Calculated properties

Compound  Method  Remark  Inverse interface capacitance with both electronic and lattice screening [m²/F]  Static EOT adder with relaxed ions [angstrom]
rhombohedral Al2O3(0001)/Pt(111), which rearranged  r²SCAN+rVV10  an idealized interface; this method failed its lab check  -1.2  -0.4
MgO(100)/Rh(100)  r²SCAN+rVV10  an idealized interface; this method failed its lab check  -1.3  -0.5